Simulation summary

Formula	Space group	Method	Remark	Result
Ga5As3Sb2	I-4m2	DFT-PBEsol	-	unit-cell volume 498.7 Å³; number of formula units Z 2
trigonal SrZn$_2$N$_2$	No. 164	PBE+D3(BJ)	-	unit-cell volume (5 atoms) 67.33 Å³
tetragonal Ir$_2$CoAl$_2$	No. 139	DFT-r2SCAN	-	unit-cell volume (Z = 2) 136.7 Å³
YRu2P2	I4/mmm	r²SCAN+SOC	-	unit-cell volume (10 atoms) 155.6 Å³
orthorhombic Y$_3$N$_2$	No. 70	r²SCAN+D4	-	unit-cell volume (Z = 16) 1450 Å³; volume per atom 18.12 Å³
MnMoCo2	P4/mmm	DFT-r2SCAN	doubtful	unit-cell volume 49.66 Å³; number of atoms in the cell 4
TiNbMo2	Imm2	MACE-MPA-0 (machine-learned potential)	-	unit-cell volume (Z = 2) 131.1 Å³
Hg6S3Te2Se	P31m	Stillinger-Weber (force field)	-	unit-cell volume (12 atoms) 338.0 Å³; volume per atom 28.16 Å³
tetragonal TiZrBi	No. 139	DFT-PBEsol	-	unit-cell volume 258.6 Å³; number of atoms in the cell 12
YCu3O6	I41/a	DFT-r2SCAN	-	unit-cell volume (80 atoms) 900.8 Å³
tetragonal CrVAsO$_6$	No. 102	r²SCAN+U	-	unit-cell volume (Z = 2) 172.3 Å³
LiFe2SbO6	Pnn2	r²SCAN+U	-	unit-cell volume (20 atoms) 212.4 Å³; volume per atom 10.62 Å³
tetragonal Li$_2$Mg$_{12}$InGaS$_{16}$	No. 123	DFT-r2SCAN	-	unit-cell volume 563.8 Å³; number of formula units Z 1
rhombohedral RuCo$_3$Si$_8$	No. 166	PET-OMat-S (machine-learned potential)	-	unit-cell volume (hexagonal axes, 36 atoms) 483.3 Å³
orthorhombic Li$_2$NbO$_3$	No. 71	DFT-r2SCAN	-	unit-cell volume (Z = 2) 109.7 Å³
cubic NbMn$_4$In	No. 216	DFT-r2SCAN	-	unit-cell volume (24 atoms) 406.6 Å³
SiGeO4	I-4m2	rigid-ion Morse (force field)	-	unit-cell volume (12 atoms) 114.9 Å³
PbCe₂N₂	I4/mmm	DFT-r2SCAN	-	unit-cell volume 223.0 Å³; number of formula units Z 2
hexagonal Sr$_2$AuCuP$_2$	No. 187	DFT-HSE06	-	unit-cell volume (Z = 1) 132.7 Å³
cubic gold	No. 225	DFT-PBE	-	unit-cell volume (4 atoms) 71.45 Å³
cubic rubidium iodide	No. 216	DFT (LDA)	-	unit-cell volume (Z = 4) 507.4 Å³; volume per atom 63.43 Å³
tetragonal Cs$_2$KMoBrF$_5$	No. 107	DFT-HSE06	-	unit-cell volume 489.0 Å³; number of atoms in the cell 20
monoclinic CsRbAg$_2$BrCl$_3$	No. 8	DFT-HSE06	-	unit-cell volume (16 atoms) 536.0 Å³
Hg3Sb2BrCl	P1	rVV10	-	unit-cell volume (7 atoms) 239.0 Å³